First-principles data

glassy Fe₇₆P₂₄ by r²SCAN (remark: a learned potential made the glass) => vibrational entropy at 300 K 3.33 k_B per atom, zero-point vibrational energy 41.0 meV atom⁻¹